When monoclinic Mg₂CdZnSe₂S₂ [C2/m, monoclinic] (2/2 SL) is calculated with HSE06, the calculated bandgap is 1.5 eV.
When tetragonal SrFeF₄ [I4/mcm, tetragonal] is calculated with r2SCAN+U, the atomic volume is 15 Å³/atom.
We ran r²SCAN on orthorhombic TiIrGe [Pnma, orthorhombic] and found that its ρ_calc is 11.37 g/cm3, its decomposition energy (negative if stable) is -74 meV/atom, its E_coh per atom is 6.01 eV/atom and its density of states at the Fermi energy is 0.77 per eV per atom.
When WMoC [I-4m2] is calculated with PBEsol, the electron-phonon resistivity at 300 K is 22 micro-ohm cm.
We ran r2SCAN+rVV10 on L21 TiMnRh₂ and found that its formation energy from the elements is -0.8 eV/atom.
When rhombohedral SrCaSn₂O₆ [R3, rhombohedral] is calculated with HSE06, the formation energy from the elements is -2.3 eV/atom.
When triclinic Cu₂PdCl₄ [P1̄, triclinic] is calculated with HSEsol, the total magnetic moment per atom is 0.0 μB per atom.
We ran LDA on MAX-phase Ti₂CGe and found that its near-Fermi-level density of states (DOS, window half-width ≈ 0.2 eV) is 0.387 states/eV per atom.